Calculated properties

At the r²SCAN+rVV10 level, Rb3Ga4AsBr12 (I23) shows a formation enthalpy of -1.26 eV per atom.